First-principles data

r²SCAN predicts that Ca2LaSnN (P4/mmm) has a L* of 67, an a* (CIELAB colour) of 1, a b* of -3 and a C*ab of 3.
r²SCAN predicts that La2Mg4RhPt (Amm2) has a L* of 80, an a* (CIELAB colour) of -2, a b* of 2 and a C*ab of 3.